Computed values

Task: estimate the HSE06 result for BaCuNbSe4 (space group I-4, no. 82).
Answer: calculated band gap 2.15 eV